We ran r²SCAN with HSE06 band edges on interstitial O in monoclinic MgTi2O2(PO4)2 (P2_1/c, #14) (at the defect's most favorable μ limit) and found that its formation energy E_f of the defect with charge +1 for a Fermi level at the top of the valence band is 0.68 eV, its formation energy E_f of the defect with charge 0 for a Fermi level at the top of the valence band is 2.64 eV, its formation energy E_f of the defect with charge -1 for a Fermi level at the top of the valence band is 6.60 eV and its formation energy E_f of the defect with charge -2 for a Fermi level at the top of the valence band is 9.03 eV.
We ran r2SCAN on β-HfMo2O8 (C2/c) and found that its bulk modulus divided by modulus of rigidity is 2.22, its longitudinal sound velocity vL is 5.43 km/s, its transverse sound velocity is 2.88 km/s, its mean sound velocity vm is 3.22 km/s, its Debye characteristic temperature is 409 K and its minimum phonon thermal conductivity is 1.1 W/(m K).
When Mg at the Zr position in AlB2-type ZrB2 (P6/mmm, #191) (1/8 substitution) is calculated with r2SCAN, the lattice parameter a is 3.155 Å, the c lattice constant is 3.559 Å, the average distance from the impurity site to the 12 nearest atoms is 2.537 Å and the relative change in volume per atom is -0.602 %.
When hexagonal TaNi6Al (P6_3/mmc, #194) is calculated with r2SCAN, the average Bader volume per Ta atom is 12.4 Å^3, the average Bader volume per Ni atom is 12.3 Å^3 and the average Bader volume per Al atom is 5.2 Å^3.
When tetragonal Ba4In2Te2Se5 (P4/mbm, #127) is calculated with r²SCAN+rVV10 and r²SCAN, the Fröhlich coupling constant α for holes is 2.44, the polaronic binding energy of a hole is 48 meV and the average LO phonon energy is 19 meV.
We ran r²SCAN+rVV10 on a-Si0.6B0.26Al0.14O1.8 (remark: a learned potential made the glass) and found that its harmonic cV at 100 K is 0.281 J/(g K), its harmonic cV at 150 K is 0.434 J/(g K), its harmonic cV at 200 K is 0.565 J/(g K), its harmonic cV at 250 K is 0.676 J/(g K), its harmonic cV at 300 K is 0.771 J/(g K) and its harmonic cV at 400 K is 0.920 J/(g K).
We ran PET-OMAD-S (machine-learned potential) on orthorhombic SrAs (Immm, #71) and found that its V/N is 32 Å^3/atom.
We ran PET-OMat-S (machine-learned potential) on tetragonal Ti4CrPt3 (P4/mmm, #123) and found that its wavenumber of the lowest-lying optical phonon at the Brillouin zone centre (negative if imaginary) is 49.56 cm⁻¹.
We ran r2SCAN on the AuAl2/AlGaN2(0001) contact and found that its areal energy density of the interface is 1.64 J/m2.
When BaZnMnF6 (P312) is calculated with r²SCAN+U, the compression modulus is 63 GPa.
We ran r2SCAN on Zr4SnC2Bi (P-6m2) and found that its absorption cross section per unit volume of a small sphere in water from 400 to 700 nm is 16 μm²/μm³ and its absorption cross section per unit volume of a small sphere in water from 700 to 1350 nm is 6.3 μm²/μm³.
We ran r2SCAN on Ba2Rh12Sb7 (P-6) and found that its heat of formation is -0.5 eV per atom.